| Formula | Space group | Theory | Result |
|---|---|---|---|
| rhombohedral MoNi3 | No. 166 | PBEsol | unit cell volume (hexagonal axes) 141.4 Å³; number of formula units Z 3 |
| Mn2TeSe2 | Immm | r2SCAN | unit cell volume (10 atoms) 236.2 Å³ |